{"formula": "tetragonal MgVGe", "sg": "P4/nmm", "case": "at 4 GPa", "xc": "r2SCAN", "lowest optical phonon frequency at Γ (imaginary shown as negative) [cm^-1]": 135.0}
{"formula": "orthorhombic Ac3Mg2Au3In", "sg": "Amm2", "xc": "r2SCAN", "net spin moment [Bohr magnetons per atom]": 0.00}